Mn3P4 (space group Immm, #71); DFT-PBEsol; unit cell volume (Z = 2) 173.4 Å³; volume per atom 12.39 Å³
MoS4V (space group P-6m2, #187); PBE+D3(BJ); unit cell volume (Z = 1) 101.1 Å³
Ti4NiAg (space group P4/mmm); DFT (r2SCAN); unit cell volume 94.80 Å³; number of atoms in the cell 6
Al16Co3Sc4 (space group P4/mmm, #123); DFT (r2SCAN); unit cell volume 371.7 Å³; number of atoms in the cell 23